orthorhombic Mn2C (#60) was studied in DFT (r2SCAN), where its bulk modulus equals 155 GPa.

Within r2SCAN+D3(BJ), SiBiTe3 (R-3) is found to have a volume of 33.6 Å³/atom.